Calculated properties

| Compound | Space group | Method | Result |
|---|---|---|---|
| Sr3Y3MgS8 | R-3m, No. 166 | r²SCAN+rVV10 | volume of the unit cell (hexagonal axes) 1107 Å³; number of atoms in the cell 45 |
| CaCdZn2Te4 | R3m, No. 160 | MACE-MPA-0 (machine-learned potential) | volume of the unit cell (hexagonal axes) 840.7 Å³; number of formula units Z 3 |
| Ba2PtAu | R3m, No. 160 | PET-OMat-S (machine-learned potential) | volume of the unit cell (hexagonal axes) 492.7 Å³; number of atoms in the cell 12 |
| SrSn2P2 | R-3m, No. 166 | HSE06 hybrid DFT | volume of the unit cell (hexagonal axes, 15 atoms) 391.1 Å³; volume per atom 26.07 Å³ |
| Au3NbSe3Te | R3m, No. 160 | r2SCAN meta-GGA | volume of the unit cell (hexagonal axes, 24 atoms) 684.4 Å³ |
| LaGa3Al4 | P4/mmm, No. 123 | DFT (PBEsol) | volume of the unit cell (8 atoms) 156.3 Å³ |
| face-centered cubic iridium | - | DFT-LDA | volume of the unit cell (4 atoms) 55.51 Å³; volume per atom 13.88 Å³ |
| ordered Sr0.5Ca0.5O | R-3m, No. 166 | r2SCAN meta-GGA | volume of the unit cell (hexagonal axes, 12 atoms) 185.0 Å³; volume per atom 15.42 Å³ |